First-principles data

Formula; Space group; Functional; Conduction-band effective mass [mₑ]
TaCrMg2O6; P2_1/m, no. 11; r2SCAN+U; 1.20
ordered InTe0.5S2.5; P1, no. 1; r2SCAN+rVV10; 1.00
Au2Cs3Br; P4/mmm, no. 123; vdW-DF2; 0.33
PaNa2Cl6; P4_2/mnm, no. 136; r2SCAN+rVV10; 29.00